| Formula | Symmetry | System | Method | Remark | Result | expt. |
|---|---|---|---|---|---|---|
| Cd3ZnTe4 | I-42m | Li on Zn's site | DD-RSH-CAM | further charges may be stable | (+/−) transition level above the valence band 0.08 eV; (+/−) transition level below the conduction band 2.04 eV | - |
| monoclinic calcium zirconium oxide (Ca2Zr3O8) | C2/m, monoclinic | oxygen vacancy (V_O), site 4i at 0.4 0 0.57 | HSE06 | further charges may be stable | (2+/+) double donor level above the valence band 3.60 eV; (2+/+) double donor level below the conduction band 1.79 eV; (+/0) donor level above the valence band 4.47 eV; donor ionization energy (+/0) 0.93 eV | - |
| Si (silicon) | - | interstitial carbon atom (C_i) | HSE06 | - | (+/0) donor level above the valence band 0.33 eV; donor ionization energy (+/0) 0.82 eV; acceptor ionization energy (0/−) 1.01 eV; (0/−) acceptor level below the conduction band 0.13 eV | Si (Fd-3m): defect level above the valence band 0.27 eV (for C, interstitial C, donor), defect level below the conduction band 0.9 eV (for C, donor (+/0), interstitial), defect level above the valence band 1 eV (for C, acceptor (0/-), interstitial), defect level below the conduction band 0.1 eV (for C, interstitial, acceptor, (0/-)) |
| orthorhombic strontium magnesium bismuth antimonide (Sr2MgBiSb) | Cmc2_1, orthorhombic | lanthanum on the strontium site (La_Sr), site 4a at 0 0.03 0 | HSE06 | - | (+/0) donor level above the valence band 1.16 eV; donor ionization energy (+/0) 0.02 eV | - |